[r²SCAN] intermetallic YPd3Sn2 in P6_3/mmc: density of states at the Fermi level with spin-orbit coupling = 0.52 per eV per atom
[r²SCAN] europium yttrium sulfide EuY3S6 in P2_1/m: ρλ figure of merit along the worst transport axis = 196 ×10⁻¹⁶ Ω m², degree of spin polarization of the current = -28 %
[r²SCAN] zirconium titanium tin carbide ZrTiSnC in P6_3mc: interband contribution to ε2 at 0.5 eV = 27, interband contribution to ε2 at 0.75 eV = 38, interband contribution to ε2 at 1 eV = 23, interband contribution to ε2 at 1.25 eV = 17, interband contribution to ε2 at 1.5 eV = 17, interband contribution to ε2 at 2 eV = 18
[r2SCAN+U] Ca2FeAl2Si4BO16 in P-1: hole mass 14° off the a-axis = 24 m_0
[r²SCAN] intermetallic TaPt2Zn2 in Cmmm: hyperbolic window width = 0.13 eV, mean interband ε″ (800–2500 nm) = 27
[r²SCAN] Ag5ScSe4 in C2/m: L* = 68, CIELAB a* (+ red, − green) = -1, CIE 1976 b* coordinate = 3, chroma C* = 3
[r²SCAN] HfNi2Zn in Fm-3m: electronic density of states at the Fermi level N(EF) = 0.58 per eV per atom
[r2SCAN+rVV10] α-PbO in P4/nmm, at 300 K: median group speed of heat-carrying modes in the direction of best heat conduction = 1.6 km s⁻¹, median heat-carrier lifetime in the most thermally conductive direction = 15 ps
[r²SCAN] Fr3Y(AsO4)2 in P-3m1: convex hull distance ΔE_hull = 0.0 meV/atom, crystal density = 6.23 g/cm^3, formation energy with SOC = -2.165 eV per atom
[PET-OMat-S (machine-learned potential)] ordered Mg0.25Cd0.75Te in Pc: energy difference ΔE with respect to the I-42m ordered configuration = 0.316 meV/atom
[r2SCAN+rVV10] In2Te2S in Cc, temperature: 300: lattice thermal conductivity κL in the c direction at 300 K from the phonon BTE with the r2SCAN functional = 2.73 W/mK
[r²SCAN] SrCu2AlSi in Imm2: cell volume per atom = 18.2 Å³/atom